Calculated properties

When holes in cesium telluride (Cs2Te) (Pnma) is calculated with r²SCAN with spin–orbit coupling, the Seebeck coefficient at room temperature and a carrier concentration of 1e+18 cm⁻³ is 595 uV/K, the Seebeck coefficient at room temperature and a carrier concentration of 1e+19 cm⁻³ is 399 uV/K, the Seebeck coefficient at room temperature and a carrier concentration of 1e+20 cm⁻³ is 218 uV/K and the Seebeck coefficient at room temperature and a carrier concentration of 1e+21 cm⁻³ is 78 uV/K.